DFT results

| Crystal | Space group | System | Theory | Energy of defect formation with the Fermi level at the gap centre [eV] |
|---|---|---|---|---|
| Cu2ZnSiSe2S2 | C2 | F on Se's site, in the growth that favours it most | r2SCAN with HSE06 band edges | 1.73 |
| Sr2RhSbO6 | P21/c | Li on Sr's site, in the growth that favours it most | r2SCAN with HSE06 band edges | 2.17 |